DFT results

wurtzite-derived manganese germanium nitride | r2SCAN | constant-volume specific heat (Cv, 298 K) 0.462 J g⁻¹ K⁻¹
RhIrCu [P63mc] | r2SCAN | electric field gradient Vzz at Rh -2.51 ×10²¹ V/m² | electric field gradient asymmetry η at the rhodium nucleus 0.00 | electric field gradient Vzz at Cu -2.03 ×10²¹ V/m² | electric field gradient asymmetry η at the copper nucleus 0.00 | Cu quadrupolar coupling magnitude 10.8 MHz | highest Cu NQR frequency 5.41 MHz